Simulation summary

At the derived from HSE06, and from the study of a defect (r²SCAN, against HSE06's band edges, with one trapped carrier's self-interaction removed) level, Zn on Ga's site in Ga3AlN4 (Pm) shows a depth of the dopant acceptor level from the nearest band edge of 0.75 eV. At the derived from HSE06 and from a hydrogen-like model (on r²SCAN's band mass) level, a Si_V center in CsVN2 (Fd-3m, no. 227) shows a depth of the dopant acceptor level from the nearest band edge of 0.00 eV.